First-principles data

Within PBEsol, Sn<sub>2</sub>FeNbO<sub>6</sub> (space group P4/mmm, no. 123) is found to have a unit cell volume of 120.4 Å³, a number of formula units Z of 1 and a volume per atom of 12.04 Å³.
Within r2SCANh, Ba<sub>5</sub>Nb<sub>2</sub>O<sub>10</sub> (space group Cmc2<sub>1</sub>, no. 36) is found to have a unit-cell volume (68 atoms) of 1160 Å³.
Ba2NdTaO6 (space group C2/m) was studied in r²SCAN, where its unit cell volume equals 317.6 Å³ and its number of formula units Z equals 2.
KAg<sub>2</sub>AsCl<sub>6</sub> (space group R-3, no. 148) was studied in r²SCAN, where its unit cell volume (hexagonal axes, Z = 3) equals 855.5 Å³.